formula, space group, theory, result
RbGa3(SeO3)2F6, P63mc, r2SCAN, energy above the convex hull 0.0 meV per atom; cohesive energy 4.15 eV per atom; mass density 4.20 g/cc
ZrV(PO4)2, C2/m, r2SCAN+U, energy above the convex hull 44 meV per atom; mass density 3.86 g/cc
AgAu2F8, P21/c, r2SCAN, energy above the convex hull 0.0 meV per atom; cohesive energy 2.76 eV per atom; mass density 6.84 g/cc; SOC-corrected formation energy -1.265 eV per atom
CaFeSnF6, P42nm, r2SCAN+U, energy above the convex hull 102 meV per atom; mass density 3.86 g/cc; SOC-corrected formation energy -2.969 eV per atom
C8H14Cl2N2O2Pd, P-1, r2SCAN+rVV10, energy above the convex hull 217 meV per atom; cohesive energy 4.34 eV per atom; mass density 2.03 g/cc
MoNi14Al, P4/mmm, r2SCAN, energy above the convex hull 31 meV per atom; cohesive energy 4.74 eV per atom; mass density 9.00 g/cc
Ba2CuBr6, P21/c, r2SCAN+rVV10, energy above the convex hull 16 meV per atom; cohesive energy 3.77 eV per atom; mass density 4.80 g/cc
C7H12ClNO3S, P-1, r2SCAN+rVV10, energy above the convex hull 161 meV per atom; cohesive energy 4.41 eV per atom; mass density 1.54 g/cc
Ba6Ag2S, P21/c, r2SCAN, energy above the convex hull 43 meV per atom; cohesive energy 2.94 eV per atom; mass density 4.31 g/cc
CH5N5O6PbS, P-1, r2SCAN+rVV10, energy above the convex hull 519 meV per atom; cohesive energy 3.91 eV per atom; mass density 3.24 g/cc; SOC-corrected formation energy -0.389 eV per atom
C5H6N2O4, P-1, r2SCAN+rVV10, energy above the convex hull 210 meV per atom; cohesive energy 4.85 eV per atom; mass density 1.71 g/cc
Rb3CaV2O8, C2/m, r2SCAN, energy above the convex hull 42 meV per atom; cohesive energy 5.11 eV per atom; mass density 3.62 g/cc